A Cl-for-O substitution in Sr3B6O11F2 [P2_1] (2a site at (0.05, 0.48, 0.45)) was studied in r2SCAN with HSE06 band edges, where its spectral width of the emission at T = 300 K (h⁺ capture, initial q = -1) equals 1.11 eV. A Br vacancy in Rb2OHBr [P2_1/m] was studied in r2SCAN+rVV10 with HSE06 band edges, where its spectral width of the emission at T = 300 K (h⁺ capture, initial q = 0) equals 0.45 eV.